PBEsol predicts that CaCdCu4O6 (space group Pmm2) has a conventional cell volume (Z = 1) of 143.3 Å³.

PBEsol predicts that Pb5SSe3Te (space group I4mm) has a conventional cell volume of 580.6 Å³ and a number of atoms in the cell of 20.